HSE06 gives BeCO3 (No. 91) a theoretical bandgap energy of 8.10 eV.